Calculated properties

We ran r2SCAN meta-GGA on LaNi₂SnN (No. 63) and found that its quadrupole coupling size (Ni) is 5.76 MHz, its highest NQR line (Ni) is 3.16 MHz, its field gradient Vzz (Sn) is -4.14 ×10²¹ V/m², its field gradient's asymmetry (Sn) is 0.92, its field gradient Vzz (N) is 2.82 ×10²¹ V/m² and its field gradient's asymmetry (N) is 0.01.
When La₈MgAl₂ (No. 71) is calculated with r2SCAN meta-GGA, the quadrupole coupling size (Al) is 3.88 MHz and the highest NQR line (Al) is 1.11 MHz.
When KNaHg₂Br₆ (No. 148) is calculated with r2SCAN+rVV10, the quadrupole coupling size (Na) is 0.258 MHz, the highest NQR line (Na) is 0.129 MHz, the field gradient Vzz (Br) is 37.8 ×10²¹ V/m², the field gradient's asymmetry (Br) is 0.12, the quadrupole coupling size (Br) is 282 MHz and the highest NQR line (Br) is 141 MHz.
We ran r2SCAN meta-GGA on NiVSe2 (P21/m) and found that its quadrupole coupling size (V) is 2.15 MHz and its highest NQR line (V) is 0.443 MHz.
When CaCu4P2 (P42/mnm) is calculated with r2SCAN meta-GGA, the quadrupole coupling size (Cu) is 8.48 MHz, the highest NQR line (Cu) is 4.34 MHz, the field gradient Vzz (P) is -5.64 ×10²¹ V/m² and the field gradient's asymmetry (P) is 0.57.
When CaMgAu₂Al₂ (No. 164) is calculated with r2SCAN meta-GGA, the quadrupole coupling size (Mg) is 2.58 MHz, the highest NQR line (Mg) is 0.774 MHz, the field gradient Vzz (Al) is 3.03 ×10²¹ V/m², the field gradient's asymmetry (Al) is 0.00, the quadrupole coupling size (Al) is 10.7 MHz and the highest NQR line (Al) is 3.22 MHz.
When Mg₂AlGe (No. 11) is calculated with r2SCAN meta-GGA, the quadrupole coupling size (Ge) is 12.7 MHz and the highest NQR line (Ge) is 2.10 MHz.
We ran r2SCAN meta-GGA on SrMgCu (No. 71) and found that its quadrupole coupling size (Mg) is 3.19 MHz, its highest NQR line (Mg) is 0.952 MHz, its field gradient Vzz (Cu) is 0.47 ×10²¹ V/m², its field gradient's asymmetry (Cu) is 0.40, its quadrupole coupling size (Cu) is 2.51 MHz and its highest NQR line (Cu) is 1.29 MHz.
We ran r2SCAN+rVV10 on C₁₅H₁₅NO (No. 4) and found that its quadrupole coupling size (N) is 3.33 MHz and its highest NQR line (N) is 3.15 MHz.
When La₂TiRh₄As₃ (No. 115) is calculated with r2SCAN meta-GGA, the quadrupole coupling size (Ti) is 10.7 MHz and the highest NQR line (Ti) is 2.28 MHz.
We ran r2SCAN meta-GGA on Co₂GaGe (No. 123) and found that its quadrupole coupling size (Ga) is 8.18 MHz, its highest NQR line (Ga) is 4.09 MHz, its field gradient Vzz (Ge) is 2.09 ×10²¹ V/m², its field gradient's asymmetry (Ge) is 0.00, its quadrupole coupling size (Ge) is 9.91 MHz and its highest NQR line (Ge) is 1.65 MHz.
When CaCuMg₆O₈ (No. 123) is calculated with r2SCAN+U, the quadrupole coupling size (Cu) is 99.7 MHz and the highest NQR line (Cu) is 49.9 MHz.
We ran r2SCAN meta-GGA on Mg₂NbRh₃ (No. 123) and found that its quadrupole coupling size (Nb) is 37.8 MHz and its highest NQR line (Nb) is 6.31 MHz.
When Ru₃GaAl₂ (No. 65) is calculated with r2SCAN meta-GGA, the quadrupole coupling size (Al) is 0.490 MHz and the highest NQR line (Al) is 0.147 MHz.
We ran r2SCAN+rVV10 on CaLaBiTe (No. 160) and found that its quadrupole coupling size (La) is 4.79 MHz, its highest NQR line (La) is 1.03 MHz, its field gradient Vzz (Bi) is 6.34 ×10²¹ V/m², its field gradient's asymmetry (Bi) is 0.00, its quadrupole coupling size (Bi) is 64.7 MHz and its highest NQR line (Bi) is 10.8 MHz.
We ran r2SCAN meta-GGA on Zr3Ti2Ir3 (P63/mcm) and found that its quadrupole coupling size (Ti) is 17.1 MHz and its highest NQR line (Ti) is 3.66 MHz.